Q: What does revPBE give for InGa (No. 12)?
A: The conventional cell volume is 96.90 Å³, the number of formula units Z is 2 and the volume per atom is 24.22 Å³.

Q: What does r2SCAN+rVV10 give for Sr$_3$AsP$_2$ (No. 189)?
A: The unit cell volume (12 atoms) is 347.8 Å³.

Task: estimate the HSE06 hybrid DFT result for Pr$_2$OSe$_2$ (No. 14).
Answer: volume of the conventional unit cell 478.6 Å³, number of formula units Z 4 and volume per atom 23.93 Å³

Task: estimate the HSE06 hybrid DFT result for CuGa$_2$Si$_2$As$_5$ (No. 1).
Answer: cell volume V (20 atoms) 430.4 Å³ and volume per atom 21.52 Å³

Q: What does r2SCAN meta-GGA give for Co2Pd3Si10 (Immm)?
A: The unit cell volume (30 atoms) is 431.6 Å³ and the volume per atom is 14.39 Å³.

Q: What does EAM (force field) give for Co$_2$NiPt$_3$Cu$_6$ (No. 12)?
A: The cell volume V (24 atoms) is 291.5 Å³ and the volume per atom is 12.15 Å³.

Task: estimate the MACE-MPA-0 (machine-learned potential) result for SrMg2Sb2O8 (P-3).
Answer: volume of the unit cell (Z = 1) 233.3 Å³ and volume per atom 17.95 Å³

Q: What does r2SCAN meta-GGA give for Y$_4$GePTe$_2$ (No. 65)?
A: The conventional cell volume (16 atoms) is 428.3 Å³.

Q: What does r2SCAN meta-GGA give for rutile nickelous fluoride?
A: The unit-cell volume (6 atoms) is 66.06 Å³ and the volume per atom is 11.01 Å³.

Task: estimate the DFT (PBE) result for ordered PbZr$_{0.5}$Ti$_{0.5}$O$_3$ (No. 25).
Answer: unit-cell volume 143.4 Å³ and number of atoms in the cell 10

Q: What does r2SCAN meta-GGA give for YPdAl (No. 62)?
A: The unit-cell volume is 237.8 Å³, the number of formula units Z is 4 and the volume per atom is 19.81 Å³.

Q: What does r2SCAN+rVV10 give for CsTaB$_2$O$_6$ (No. 8)?
A: The cell volume is 290.2 Å³ and the number of atoms in the cell is 20.

Q: What does vdW-DF-C09 give for BiSbTe$_3$ (No. 160)?
A: The cell volume (hexagonal axes, Z = 3) is 503.5 Å³ and the volume per atom is 33.56 Å³.

Q: What does r2SCAN meta-GGA give for Cu$_2$SnP$_2$ (No. 164)?
A: The unit cell volume is 83.84 Å³ and the number of atoms in the cell is 5.

Q: What does PET-MAD-S 1.6 (machine-learned potential) give for TiCuGa$_2$ (No. 63)?
A: The unit cell volume is 235.9 Å³ and the number of formula units Z is 4.

Task: estimate the r2SCAN+rVV10 result for Tl2Sc2ZrSe6 (C2/m).
Answer: conventional cell volume 601.7 Å³ and number of formula units Z 2

Q: What does HSE06 hybrid DFT give for VAl2 (Cmmm)?
A: The volume of the conventional unit cell is 171.9 Å³ and the number of atoms in the cell is 12.

Task: estimate the PET-MAD-S 1.6 (machine-learned potential) result for GaAl$_6$Sb$_4$As$_3$ (No. 160).
Answer: unit cell volume (hexagonal axes) 1114 Å³ and number of atoms in the cell 42

Task: estimate the BEEF-vdW result for V$_5$Ge (No. 65).
Answer: unit-cell volume 162.6 Å³ and number of atoms in the cell 12

Task: estimate the DFT (PBEsol) result for Au$_2$Ni$_4$In$_2$BC (No. 139).
Answer: unit cell volume (Z = 2) 263.5 Å³ and volume per atom 13.17 Å³

Q: What does SevenNet-l3i5 (machine-learned potential) give for Ag$_2$BiAsSe$_4$ (No. 74)?
A: The conventional cell volume (32 atoms) is 756.9 Å³.

Task: estimate the PET-OMat-S (machine-learned potential) result for BaCuAl$_2$ (No. 166).
Answer: volume of the unit cell (hexagonal axes, Z = 3) 299.5 Å³

Task: estimate the r2SCAN+U+rVV10 result for FePdOCl$_3$ (No. 31).
Answer: cell volume V 235.0 Å³ and number of formula units Z 2

Task: estimate the r2SCAN meta-GGA result for ordered Hf$_{0.25}$Zr$_{0.75}$Pd (No. 6).
Answer: unit cell volume 151.0 Å³ and number of atoms in the cell 8

Q: What does DFT (PBE) give for YCo4Ga8 (I4/mmm)?
A: The cell volume (26 atoms) is 376.2 Å³.

Task: estimate the r2SCAN meta-GGA result for TiB12 (Fm-3m).
Answer: unit cell volume 395.5 Å³, number of atoms in the cell 52 and volume per atom 7.605 Å³

Q: What does HSE06 hybrid DFT give for Cu$_2$GaBSe$_4$ (No. 82)?
A: The unit cell volume is 311.7 Å³ and the number of atoms in the cell is 16.

Q: What does DFT-LDA give for TeOSe (No. 11)?
A: The unit cell volume is 110.3 Å³ and the number of atoms in the cell is 6.

Task: estimate the r2SCAN meta-GGA result for GaAl$_5$Sb$_5$As (No. 25).
Answer: unit-cell volume (12 atoms) 338.9 Å³

Q: What does r2SCAN meta-GGA give for BaGaAl (No. 5)?
A: The volume of the unit cell (12 atoms) is 353.0 Å³.

Task: estimate the r2SCAN meta-GGA result for LaAu$_3$Al$_3$ (No. 59).
Answer: unit cell volume (14 atoms) 272.4 Å³

Q: What does r2SCAN meta-GGA give for Sc$_3$CP (No. 63)?
A: The cell volume V (20 atoms) is 333.0 Å³ and the volume per atom is 16.65 Å³.